La₃O₆B (P3̄) by DFT (r2SCAN) => magnetic moment per formula unit 0.00 μB
BaBS₃ (Pnnm) by r2SCAN+rVV10 => total spin moment 0.00 μB/formula unit
SnAu₂ZnS₄ (I4̄) by r2SCAN+rVV10 => net moment per formula unit 0.00 μB
IrSc₆Te₂ (P6̄2m) by DFT (PBEsol) => magnetic moment 0.00 μB/formula unit
Bi₂CaO₆ (P3̄1m) by hybrid DFT (HSE06) => magnetic moment 0.00 μB/formula unit
GaFeMnV (F4̄3m) by DFT (r2SCAN) => total magnetic moment per formula unit 4.4 μB
TaSnO₃F (Pc) by r2SCAN+rVV10 => net magnetic moment 0.00 μB/formula unit
Ni2GaSi3 (R3m) by DFT (r2SCAN) => magnetic moment 0.00 μB per formula unit
VAuS₂ (R3̄m) by DFT (r2SCAN) => total magnetic moment per formula unit 0.00 μB
CoTeS (Pca21) by DFT (r2SCAN) => total magnetic moment 1.00 μB/formula unit
Zn₅Si₂₈P₄ (P2/m) by r2SCAN+rVV10 => magnetic moment per formula unit 0.00 μB
CsSb (P2₁2₁2₁) by r2SCAN+rVV10 => total magnetic moment 0.00 μB per formula unit
Y₅Sr (Cm) by DFT (r2SCAN) => total spin moment per formula unit 0.00 μB
PbSbO₂Br (Cmcm) by r2SCANh => net moment per formula unit 0.00 μB
Nb₃SrNaTe₃O₁₈ (P3̄m1) by DFT (r2SCAN) => net moment per formula unit 0.00 μB
Co₃NiTe₈ (P2/m) by DFT (r2SCAN) => total magnetic moment per formula unit 1.52 μB
SrB₂H₆ (R3m) by optB86b-vdW => magnetic moment 0.00 μB/formula unit
Ga₇ScN₈ (Cm) by DFT (r2SCAN) => total magnetic moment 0.00 μB per formula unit
Ni₈As (I4/mmm) by DFT (r2SCAN) => net moment 4.09 μB/formula unit
La3Ru2Zn2P (I4/mmm) by DFT (PBEsol) => magnetic moment per formula unit 0.00 μB
Ni₃MgSi₂ (C2/m) by DFT (r2SCAN) => net moment per formula unit 0.00 μB
chalcopyrite CuBSe₂ by r2SCANh => total magnetic moment 0.00 μB per formula unit
TaCr4Al3 (P4/mmm) by hybrid DFT (HSE06) (remark: another spin order may be lower) => magnetic moment 9.93 μB/formula unit
RuHfSn₂O₆ (P4/mmm) by hybrid DFT (HSE06) (remark: another spin order may be lower) => magnetic moment per formula unit 2.0 μB